Computed values

Crystal & Space group & System & Theory & Remark & Result & expt. \\
\hline
TiSe$_{2}$ & R-3m, no. 166 & under biaxial strain of +1.6% in the (0001) plane & r2SCAN+D3(BJ) & - & (0001) out-of-plane strain -0.819 % & - \\
CdHgTe$_{2}$ & Pmn2$_{1}$, no. 31 & - & r2SCAN+rVV10 & - & cadmium electric field gradient (V$_{zz}$) 0.25 ×10²¹ V/m²; EFG asymmetry parameter η at the Cd site 0.72 & - \\
Ti$_{3}$PbO$_{7}$ & P2$_{1}$/m, no. 11 & (Pb_Ti + Ti_Pb) defect complex, charge: 0 & r2SCAN & ends as another defect, in which an exchanged atom lies far from the site that it was given & swap energy ΔE$_{swap}$ for two nearby atoms 2.01 eV & - \\
Ga$_{3}$CuAs$_{2}$Se$_{2}$(001) surface & P-4m2, no. 115 & - & the study of adsorption in HSE06+D4 (starting from r2SCAN's structures) & - & ΔE_H* (HSE06+D4) 1.40 eV & - \\
La$_{3}$N$_{2}$Se & P-3m1, no. 164 & - & r2SCAN & - & average La Bader charge 1.67 e; average N Bader charge -1.85 e; average Se Bader charge -1.31 e & - \\
PdY$_{4}$Te$_{2}$Se & P2/m, no. 10 & - & r2SCAN+rVV10 & - & N(E$_{F}$) including spin-orbit coupling 0.54 per eV per atom & - \\
C16H11ClOSe & P-1 & - & r2SCAN+rVV10 shifted to the HSE06 gap & - & optical absorption edge at 1 μm⁻¹ (direct transitions only) 3.75 eV; calculated absorption onset relative to the band gap 0.08 eV; optical absorption edge at 10 μm⁻¹ (direct transitions only) 3.75 eV; α at 589 nm (direct transitions only) 0.00 per μm; ideal PCE at 0.5 μm absorber thickness (direct transitions only) 0.4 % & - \\
Au$_{6}$Rb$_{4}$S$_{5}$ & P-62c, no. 190 & - & r2SCAN+rVV10 & - & average Rb Bader charge 0.82 e; average Au Bader charge -0.01 e; average S Bader charge -0.65 e & - \\
TiSc$_{3}$Ag$_{3}$S$_{8}$ & R-3m, no. 166 & - & r2SCAN + spin-orbit coupling & The undoped crystal's own electrons and holes change the coefficient by 10 μV/K or more up to 10¹⁹ per cm³ at 900 K, and the second set's often at heavier doping and lower temperature too. Those values hang on the gap, and on giving electrons and holes the same relaxation time. r2SCAN usually makes a gap too narrow. HSE06 gives these bands a gap of 1.61 eV & intrinsic Seebeck coefficient at 600 K 490 uV/K; intrinsic Seebeck coefficient at 900 K 376 uV/K & - \\
Rb2AlH5 & P4/mmm & - & HSE06 & without LO-TO splitting & highest-frequency Γ mode without LO–TO splitting 1508 cm-1 & - \\
PrCuSe2 & P21/c & - & r2SCAN & - & frequency of the strongest IR mode 161 cm-1; integrated intensity of the strongest infrared absorption band 126 km/mol; total infrared intensity 951 km/mol; highest polar longitudinal optical phonon frequency 214 cm-1 & - \\
amorphous Sb$_{9}$Si$_{15}$Te$_{76}$ & - & - & r2SCAN+rVV10 & a learned potential made the glass; its conductivities tend to be high & k$_{min}$(300 K) in the Cahill-Pohl model 0.22 W/(m·K); glass-limit thermal conductivity from Cahill's formula for T ≫ Θ$_{D}$ 0.22 W/(m·K); longitudinal sound velocity 2.12 km/s; shear sound velocity 1.15 km/s & - \\
MgYCsSe$_{3}$ & Cmcm, no. 63 & - & DD-r2SCANH & - & calculated band gap E$_{g}$ 4.24 eV & - \\
amorphous Hf$_{0.76}$Al$_{0.24}$O$_{1.88}$ & - & - & r2SCAN with HSE06's shift & a learned potential made the glass & calculated E$_{Tauc}$ 5.470 eV; RI at 633 nm 2.007 & - \\
Cd$_{15}$PbSe$_{16}$ & Im-3m, no. 229 & - & B3LYP & - & net spin moment 0.00 μ_B/atom & - \\
Cd$_{4}$MgO$_{5}$ & I-4, no. 82 & - & r2SCAN & - & highest polar longitudinal optical phonon frequency 554 cm-1 & - \\
Al$_{7}$GaO$_{12}$ & R-3, no. 148 & - & GW (G0W0 from r2SCAN) & - & quasiparticle residue at the top of the valence band 0.82; quasiparticle residue at the bottom of the conduction band 0.86; calculated energy gap including spin-orbit interaction 8.84 eV & - \\
Pa2Os3Si & R-3m & - & r2SCAN & - & R at λ = 450 nm 61 %; R at λ = 550 nm 60 %; R at λ = 633 nm 62 %; R at λ = 650 nm 62 % & - \\
cubic SrF$_{2}$ & - & - & r2SCAN & - & orientationally averaged static dielectric constant ε(0) 6.5; mean polar phonon frequency 48 meV; mean phonon energy 27 meV & static permittivity = 6.5 (300 K, at 500 Hz-100 GHz) \\
baddeleyite-type HfO$_{2}$ & - & - & r2SCAN & - & separation between the STH level and the top of the valence band 1.34 eV; self-trapping energy for holes 0.40 eV & - \\
PaLaRa$_{2}$O$_{6}$ & Fm-3m, no. 225 & - & r2SCAN shifted to the HSE06 gap & - & long-wavelength refractive index 1.97; ε$_{∞}$ 3.87; real part of the complex refractive index at 589 nm 2.00; Abbe no. 39; optical absorption edge at 1 μm⁻¹ (direct transitions only) 5.65 eV; calculated absorption onset relative to the band gap 0.76 eV & - \\
HgAgSbSe$_{2}$ & P2$_{1}$/m, no. 11 & - & r2SCAN + spin-orbit coupling & The undoped crystal's own electrons and holes change the coefficient by 10 μV/K or more up to 10¹⁸ per cm³ at 300 K, up to 10¹⁹ at 600 K and up to 10²⁰ at 900 K, and the second set's often at heavier doping and lower temperature too. Those values, of which some even have their sign reversed, hang on the gap, and on giving electrons and holes the same relaxation time. r2SCAN usually makes a gap too narrow. HSE06 gives these bands a gap of 0.33 eV & undoped electrical conductivity over relaxation time along the best-conducting direction at 300 K 0.047 ×10¹⁸ per Ω m s; undoped electrical conductivity over relaxation time along the best-conducting direction at 600 K 1.8 ×10¹⁸ per Ω m s; undoped electrical conductivity over relaxation time along the best-conducting direction at 900 K 8.3 ×10¹⁸ per Ω m s; undoped electrical conductivity normalised by relaxation time τ (second principal axis, 300 K) 0.040 ×10¹⁸ per Ω m s; undoped electrical conductivity normalised by relaxation time τ (second principal axis, 600 K) 1.0 ×10¹⁸ per Ω m s; undoped electrical conductivity normalised by relaxation time τ (second principal axis, 900 K) 3.7 ×10¹⁸ per Ω m s & - \\
Ac2Ni2In & Cmmm & - & r2SCAN & - & volume-specific absorption cross-section σ$_{abs}$/V of a small sphere in H₂O (400–700 nm) 17 μm²/μm³; volume-specific absorption cross-section σ$_{abs}$/V of a small sphere in H₂O (700–1350 nm) 5.3 μm²/μm³ & - \\
Sr2CoTeSe5 & Pnma & - & r2SCAN & - & ΔH$_{f}$ -1.09 eV atom⁻¹ & - \\